Simulation summary

r2SCAN run on Ni₂CoSe₄ (Imma, no. 74) finished: width of hyperbolic range = 0.00 eV, mean interband ε2 from 800 to 2500 nm = 34
r2SCAN run on BaMgZn (P2₁/c, no. 14) finished: width of hyperbolic range = 0.00 eV, mean interband ε2 from 800 to 2500 nm = 43
r2SCAN run on Ba2MgPd4Sn3 (P-4m2) finished: width of hyperbolic range = 0.00 eV, mean interband ε2 from 800 to 2500 nm = 32
r2SCAN run on CeEuCo₄Si₄ (P4/mmm, no. 123) finished: width of hyperbolic range = 0.00 eV, mean interband ε2 from 800 to 2500 nm = 34
r2SCAN run on AgZr₆N₄ (Cmcm, no. 63) finished: width of hyperbolic range = 0.00 eV, mean interband ε2 from 800 to 2500 nm = 39
r2SCAN run on SrMg₆Ga₄ (P6̄m2, no. 187) finished: width of hyperbolic range = 0.00 eV, mean interband ε2 from 800 to 2500 nm = 50
r2SCAN run on Mg8PtGa2 (C2/m) finished: width of hyperbolic range = 0.00 eV, mean interband ε2 from 800 to 2500 nm = 42
r2SCAN run on Mg₃IrZn₂ (P2/m, no. 10) finished: width of hyperbolic range = 0.00 eV, mean interband ε2 from 800 to 2500 nm = 46